DFT results

At the DFT-HSE06 level, GaMoO4F [P4/nmm] (12 GPa) shows a lowest optical phonon at the zone centre (negative if imaginary) of -142.8 cm⁻¹. At the DFT-r2SCAN level, SrNi2Cd [R-3m] shows a lowest optical phonon at the zone centre (negative if imaginary) of 63.29 cm⁻¹. At the SG4 level, TaNb2Au3 [P4/mmm] shows a lowest optical phonon at the zone centre (negative if imaginary) of 68.06 cm⁻¹. At the DFT-PBEsol level, Hf2IrPd [Fm-3m] (with the lattice vectors of Hf2MnPd) shows a lowest optical phonon at the zone centre (negative if imaginary) of 91.94 cm⁻¹. At the PET-OMAD-S (machine-learned potential) level, Zr6GaSi [P-6m2] shows a lowest optical phonon at the zone centre (negative if imaginary) of 74.27 cm⁻¹. According to DFT-r2SCAN, Ta2Os [P-3m1] has a lowest optical phonon at the zone centre (negative if imaginary) of 143.2 cm⁻¹. At the EAM (force field) level, TaFe4Au [F-43m] shows a lowest optical phonon at the zone centre (negative if imaginary) of 114.4 cm⁻¹. At the DFT-r2SCAN level, GaAl3N4 [P3m1] (5 GPa) shows a lowest optical phonon at the zone centre (negative if imaginary) of 130.3 cm⁻¹, a mean lattice thermal conductivity at 300 K of 179.2 W/(m K), a lattice thermal conductivity across the c axis at 300 K of 220.5 W/(m K), a lattice thermal conductivity along the c axis at 300 K of 96.45 W/(m K) and a mean lattice thermal conductivity at 300 K with a single isotope of each element of 187.1 W/(m K). According to optB88-vdW, Al3InSe4 [Pm-3m] (under uniaxial strain of +1.6% in the [110] direction) has a lowest optical phonon at the zone centre (negative if imaginary) of 43.83 cm⁻¹. At the DFT-PBEsol level, Fe2CuCo2NiGa2 [P-4m2] shows a lowest optical phonon at the zone centre (negative if imaginary) of 137.9 cm⁻¹. At the DFT-r2SCAN level, W2Co3Al [Cmmm] shows a lowest optical phonon at the zone centre (negative if imaginary) of 63.59 cm⁻¹. At the DFT (LDA) level, AgPdH3 [P6_3/mmc] (with the lattice vectors of KPdH3) shows a lowest optical phonon at the zone centre (negative if imaginary) of -473.6 cm⁻¹. According to DFT-HSE06, InAl2PAs2 [Immm] (with the lattice vectors of GaAl2PAs2) has a lowest optical phonon at the zone centre (negative if imaginary) of 87.85 cm⁻¹. At the DFT-r2SCAN level, RbK2Bi [Fm-3m] shows a lowest optical phonon at the zone centre (negative if imaginary) of 48.16 cm⁻¹. According to DFT-PBEsol, MgHgGe2As4 [I-4] (under uniaxial strain of -1.2% in the [001] direction) has a lowest optical phonon at the zone centre (negative if imaginary) of 35.60 cm⁻¹. At the BEEF-vdW level, CuO (cupric oxide) [P4_2/mmc] shows a lowest optical phonon at the zone centre (negative if imaginary) of 166.4 cm⁻¹. At the DFT-PBEsol level, RhNi2Zn3 [P4/mmm] shows a lowest optical phonon at the zone centre (negative if imaginary) of 119.6 cm⁻¹. At the PET-OMat-S (machine-learned potential) level, In4P3As [Pmm2] shows a lowest optical phonon at the zone centre (negative if imaginary) of 53.71 cm⁻¹, a mean lattice thermal conductivity at 300 K of 34.41 W/(m K) and a mean lattice thermal conductivity at 300 K with a single isotope of each element of 34.52 W/(m K). According to DFT-PBEsol, CaPd2Sb [R-3m] has a lowest optical phonon at the zone centre (negative if imaginary) of 49.62 cm⁻¹, a resistivity from phonons at 300 K (in the basal plane) of 21.05 μΩ cm, a resistivity from phonons at 300 K (along c) of 94.68 μΩ cm, an electron-phonon coupling constant λ of 0.680 and an electrons' mean free path at 300 K of 5.072 nm. According to PET-OMAD-S (machine-learned potential), β-Nb2C [P-31m] has a lowest optical phonon at the zone centre (negative if imaginary) of 105.4 cm⁻¹. At the DFT-r2SCAN level, Ir2InAl [P4/mmm] shows a lowest optical phonon at the zone centre (negative if imaginary) of 82.13 cm⁻¹. According to DFT-PBEsol, Ti3AlN2 [P63/mmc] has a lowest optical phonon at the zone centre (negative if imaginary) of 83.95 cm⁻¹, a resistivity from phonons at 300 K (in the basal plane) of 51.14 μΩ cm, a resistivity from phonons at 300 K (along c) of 60.34 μΩ cm, an electron-phonon coupling constant λ of 0.428 and an electrons' mean free path at 300 K of 4.062 nm. At the DFT-PBEsol level, TaPd [P4/nmm] (+1.5% equibiaxial strain in (001)) shows a lowest optical phonon at the zone centre (negative if imaginary) of 130.4 cm⁻¹. According to DFT-r2SCAN, YBaCuFeO5 [P4mm] (under uniaxial strain of +1% in the [001] direction) (remark: not the ground state) has a lowest optical phonon at the zone centre (negative if imaginary) of 88.96 cm⁻¹.